Nb3Bi (Pm-3n) / LDA / cell volume 147.0 Å³ / number of formula units Z 2